DFT results

crystal & space group & functional & remark & result \\
\hline
Be4 Ni5 Zn1 & R$\bar{3}$m, rhombohedral & r2SCAN meta-GGA & the magnetic order is undecided & maximum local magnetic moment 0.13 μ_B; saturation magnetisation μ_0M_s 0.06 T; magnitude of the spin polarization at the Fermi level 16 %; E(lowest non-FM order) − E(FM) 1 meV per magnetic atom \\
Pm-3m YbIn(110) on Fm-3m Cu(110) & - & r²SCAN+rVV10 & - & work of separation 2.83 J/m^2; minimum atom–atom distance between film and substrate 2.70 Å; contact potential difference (CPD) -1.21 eV \\